First-principles data

| crystal | space group | case | functional | remark | result |
|---|---|---|---|---|---|
| WFe$_5$ | P4/mmm, No. 123 | - | r²SCAN | - | magnetisation μ$_{0M}$ 1.85 T; electron spin polarisation at ε$_F$ -4 % |
| LiAgF$_2$ | R$\bar{3}$m, No. 166 | - | AFQMC on cohesion (with the RPA's size correction) | - | AFQMC cohesive energy 3.65 eV atom⁻¹; ratio of the correlation contribution to the total cohesive energy 37 % |
| ZrPd$_4$Zn$_5$ | P4/mmm, No. 123 | - | r²SCAN | - | DOS at E$_F$ 0.39 per eV per atom |
| W$_6$RuC$_7$ | P$\bar{6}$m2, No. 187 | - | GGA-PBEsol | - | crystal density 14.98 g/cm^3; energy relative to the most stable decomposition products 100 meV per atom; density of states at the Fermi level 0.25 per eV per atom |
| Na$_4$Ti$_5$O$_{12}$ | C2/m, No. 12 | electrons | HSE06+SOC | - | maximum S²σ/τ at 300 K 14 ×10¹⁰ W/(m K² s); maximum S²σ/τ at 600 K 23 ×10¹⁰ W/(m K² s); maximum S²σ/τ at 900 K 29 ×10¹⁰ W/(m K² s) |
| CaLuCuSe$_3$ | Cmcm, No. 63 | - | r2SCAN shifted to the HSE06 gap | - | computed onset energy in excess of the band gap E$_g$ 0.77 eV; optical absorption edge at 10 μm⁻¹ (direct transitions only) 3.61 eV; direct contribution to the absorption coefficient at 589 nm 0.00 per μm; ideal solar cell efficiency for a 0.5 μm thick absorber with direct absorption only 9.5 % |
| Gd2HfO5 | Pnma | at 300 K | r²SCAN | - | frequency below which phonons contribute 50% of κ$_L$ in 100 nm grains 68 cm^-1; frequency below which phonons contribute 90% of κ$_L$ in 100 nm grains 168 cm^-1 |
| Ba$_3$PdTe$_2$O$_9$ | P$\bar{3}$m1, No. 164 | - | r²SCAN | - | Fermi-level density of states g(E$_F$) in the presence of SOC 0.03 per eV per atom |
| SrBi6O4(PO4)4 | P-1 | - | HSE | - | ion-clamped dielectric constant 3.99; refr. index 2.00; double refraction 0.057; sub-bandgap reflectance 0.111; α$_{el}$ 50.8 Å³ per formula unit |
| silicon diselenide (SiSe$_2$) | P2$_1$/c, No. 14 | boron at the silicon position, reduced coordinates (0.16, 0.15, 0.28), position 4e | r2SCAN+rVV10 with HSE06 band edges | further charges may be stable | no. of unpaired electrons for defect charge 0 1; no. of unpaired electrons for defect charge -1 0.00 |
| NbAg5 | P4/mmm | - | MACE-MPA-0 (machine-learned potential) | - | atomic volume 17.9 A^3/atom |
| melt-quenched amorphous (Si$_3$N$_4$)$_{0.625}$(AlN)$_{0.375}$ | - | - | r2SCAN+rVV10 | a learned potential made the glass | volumetric mass density 3.06 g/cm^3 |